First-principles data

SevenNet-0 (machine-learned potential) predicts that strontium gold phosphide (SrAuP) (P2$_{1}$3) has a unit-cell volume (12 atoms) of 298.0 Å³. DFT-r2SCAN predicts that magnesium molybdenum oxide (MgMoO$_{3}$) (C2/m) has a unit-cell volume of 212.2 Å³ and a number of atoms in the cell of 20. vdW-DF-cx predicts that the Sr-Cu compound SrCu (Cmcm) has a unit-cell volume of 216.3 Å³, a number of atoms in the cell of 8 and a volume per atom of 27.04 Å³. r2SCAN+rVV10 gives Li$_{2}$MgSe$_{2}$O$_{6}$ (P$\bar{3}$) a unit-cell volume (11 atoms) of 139.2 Å³. DFT-r2SCAN predicts that lithium strontium antimonide (Li$_{4}$SrSb$_{2}$) (P6$_{3}$/mmc) has a unit-cell volume of 327.2 Å³ and a number of formula units Z of 2. DFT-r2SCAN gives BaRb$_{2}$P$_{2}$O$_{7}$ (R32) a unit-cell volume (hexagonal axes, 36 atoms) of 679.3 Å³. DFT-PBEsol predicts that Lu$_{2}$Sn$_{2}$O$_{7}$ (lutetium stannate) (C2/m) has a unit-cell volume of 339.7 Å³ and a number of formula units Z of 2. DFT-r2SCAN predicts that the W-Pt-Ni compound WPt$_{2}$Ni$_{2}$ (C2/m) has a unit-cell volume of 134.0 Å³, a number of atoms in the cell of 10 and a volume per atom of 13.40 Å³. DFT-PBE predicts that the Ca-Cu-Pb-Bi compound Ca$_{4}$Cu$_{2}$PbBi (R$\bar{3}$m) has a unit-cell volume (hexagonal axes) of 642.1 Å³ and a number of atoms in the cell of 24. DFT-r2SCAN gives Hf4AuSnN2 (P-6m2) a unit-cell volume (8 atoms) of 129.7 Å³. DFT-PBEsol gives K2NaCdF6 (I4/m) a unit-cell volume (20 atoms) of 315.5 Å³. DFT-PBEsol gives CaBi2Pb (P4/mmm) a unit-cell volume (Z = 1) of 118.0 Å³ and a volume per atom of 29.49 Å³. MACE-MPA-0 (machine-learned potential) gives SnGeO$_{4}$ (P2$_{1}$/c) a unit-cell volume of 133.1 Å³ and a number of formula units Z of 2. DFT-HSE06 gives vanadium copper carbide (V$_{2}$Cu$_{2}$C) (R$\bar{3}$m) a unit-cell volume (hexagonal axes) of 173.7 Å³ and a number of formula units Z of 3. DFT-r2SCAN predicts that HfIrPdAl (F-43m) has a unit-cell volume of 255.0 Å³ and a number of atoms in the cell of 16. LAK gives NaSbTe$_{2}$ (P3m1) a unit-cell volume (4 atoms) of 166.2 Å³ and a volume per atom of 41.54 Å³. DFT-r2SCAN gives IrPt8 (I4/mmm) a unit-cell volume (Z = 2) of 273.1 Å³. DFT-PBEsol gives the Sc-Cu-Zn compound Sc$_{2}$Cu$_{2}$Zn$_{3}$ (C2/m) a unit-cell volume (14 atoms) of 215.6 Å³. r2SCAN+rVV10 gives zirconium oxide (Zr$_{3}$O$_{2}$) (R$\bar{3}$c) a unit-cell volume (hexagonal axes) of 428.1 Å³ and a number of atoms in the cell of 30. DFT-PBEsol gives the Pd-Ni compound PdNi$_{6}$ (Immm) a unit-cell volume (Z = 2) of 154.7 Å³ and a volume per atom of 11.05 Å³. DFT-PBEsol gives PdAl4 (Ccce) a unit-cell volume of 344.2 Å³ and a number of formula units Z of 4. DFT (LDA) gives indium tin telluride (InSnTe) (R$\bar{3}$m) a unit-cell volume (hexagonal axes, Z = 6) of 616.4 Å³ and a volume per atom of 34.25 Å³. DFT-r2SCAN predicts that the Ba-Sc-Pt compound Ba$_{3}$ScPt$_{4}$ (P4/mmm) has a unit-cell volume (Z = 1) of 199.6 Å³ and a volume per atom of 24.95 Å³. DFT-r2SCAN predicts that La$_{2}$GdO$_{4}$Cl (P4/mmm) has a unit-cell volume (8 atoms) of 147.9 Å³ and a volume per atom of 18.49 Å³.